r²SCAN+U+rVV10 gives AgMnCl3 (C2/m) a formation enthalpy of -1.2 eV atom⁻¹.